Calculated properties

According to r²SCAN, uranium plutonium niobium nitride (U2Pu3NbN6) in C2/m has an electronic density of states N(E_F) with SO coupling of 0.43 per eV per atom.
According to r²SCAN, intermetallic RhPd2AuIn4 in R-3m has an electronic density of states N(E_F) with SO coupling of 0.43 per eV per atom.